DFT results

Q: What does PBEsol+DMFT give for Co5Ni7 (Cmmm)?
A: The electronic heat capacity coefficient γ is 240.2 mJ/(mol K²).

Q: What does DFT (r2SCAN) give for NbW6Mo3 (P21/m)?
A: The energy above hull is 19 meV/atom, the cohesive energy is 7.14 eV/atom, the states at Fermi level is 0.40 per eV per atom, the unenhanced Sommerfeld coefficient is 9.4 mJ/(mol K²), the density is 15.4 g/cm³ and the formation energy with spin-orbit coupling is -0.017 eV/atom.

Task: estimate the DFT (r2SCAN) result for Ir3Te4Se2 (C2/m).
Answer: energy above hull 40 meV/atom, cohesive energy 4.28 eV/atom, states at Fermi level 0.20 per eV per atom, unenhanced Sommerfeld coefficient 4.14 mJ/(mol K²), density 9.95 g/cm³ and formation energy with spin-orbit coupling -0.318 eV/atom

Task: estimate the PET-OMAD-S (machine-learned potential) result for V2MoCr (Fm-3m).
Answer: lowest optical phonon at the zone centre (negative if imaginary) 225.6 cm⁻¹, mean linear thermal expansion coefficient at 300 K 7.232 10⁻⁶/K, mean Grüneisen parameter at 300 K 1.586, heat capacity at constant pressure at 300 K 91.36 J/(mol K) and entropy at 298.15 K 102.80 J/(mol K)